{"compound": "Ni3Ir", "space_group": "Pmm2, No. 25", "method": "r²SCAN", "unit cell volume [Å³]": 46.72, "number of atoms in the cell": 4}